According to r²SCAN+U, SnMn2Sr2O8 (No. 12) has a stiffness coefficient c44 of 65.4 GPa, a stiffness coefficient c55 of 73.7 GPa, a stiffness coefficient c66 of 19.4 GPa, a stiffness coefficient c15 of -2.7 GPa, a stiffness coefficient c25 of 3.4 GPa and a stiffness coefficient c35 of -6.0 GPa.
At the r2SCAN level, Zn7Rh3 (No. 12) shows a stiffness coefficient c11 of 226 GPa, a stiffness coefficient c12 of 132 GPa, a stiffness coefficient c13 of 86.1 GPa, a stiffness coefficient c22 of 207 GPa, a stiffness coefficient c23 of 124 GPa and a stiffness coefficient c33 of 266 GPa.
According to r2SCAN, Ca2Pd3ZnGe4 (P-4m2) has a stiffness coefficient c11 of 129 GPa, a stiffness coefficient c12 of 54.3 GPa, a stiffness coefficient c13 of 86.7 GPa, a stiffness coefficient c33 of 135 GPa, a stiffness coefficient c44 of 30.0 GPa and a stiffness coefficient c66 of 21.3 GPa.
According to r2SCAN, Ta6NiAu (Pm-3) has a stiffness coefficient c11 of 419 GPa, a stiffness coefficient c12 of 111 GPa and a stiffness coefficient c44 of 63.8 GPa.
At the r2SCAN level, PrKP4O12 (No. 15) shows a stiffness coefficient c44 of 26.1 GPa, a stiffness coefficient c55 of 27.4 GPa, a stiffness coefficient c66 of 22.8 GPa, a stiffness coefficient c15 of -2.1 GPa, a stiffness coefficient c25 of 3.2 GPa and a stiffness coefficient c35 of -0.7 GPa.
At the r2SCAN level, YPtAl2 (Cmcm) shows a stiffness coefficient c44 of 65.3 GPa, a stiffness coefficient c55 of 99.6 GPa and a stiffness coefficient c66 of 53.9 GPa.
At the r²SCAN+rVV10 level, SnSr2GeSe5 (No. 36) shows a stiffness coefficient c11 of 85.5 GPa, a stiffness coefficient c12 of 32.0 GPa, a stiffness coefficient c13 of 36.3 GPa, a stiffness coefficient c22 of 52.9 GPa, a stiffness coefficient c23 of 25.7 GPa and a stiffness coefficient c33 of 51.6 GPa.
At the r2SCAN level, 4M-YSeF shows a stiffness coefficient c46 of -2.0 GPa.
At the r2SCAN level, Ni5AlAs (P4/mmm) shows a stiffness coefficient c11 of 276 GPa, a stiffness coefficient c12 of 138 GPa, a stiffness coefficient c13 of 151 GPa, a stiffness coefficient c33 of 270 GPa, a stiffness coefficient c44 of 114 GPa and a stiffness coefficient c66 of 107 GPa.
At the r²SCAN+rVV10 level, SnSrBa2O (No. 74) shows a stiffness coefficient c11 of 76.2 GPa, a stiffness coefficient c12 of 27.1 GPa, a stiffness coefficient c13 of 31.6 GPa, a stiffness coefficient c22 of 75.8 GPa, a stiffness coefficient c23 of 27.9 GPa and a stiffness coefficient c33 of 73.4 GPa.
According to r²SCAN+rVV10, K4P3 (Cmcm) has a stiffness coefficient c11 of 43.3 GPa, a stiffness coefficient c12 of 18.3 GPa, a stiffness coefficient c13 of 13.5 GPa, a stiffness coefficient c22 of 33.6 GPa, a stiffness coefficient c23 of 8.0 GPa and a stiffness coefficient c33 of 38.6 GPa.
According to r2SCAN, Zn6MgSc (No. 38) has a stiffness coefficient c44 of 3.0 GPa, a stiffness coefficient c55 of 53.3 GPa and a stiffness coefficient c66 of 56.6 GPa.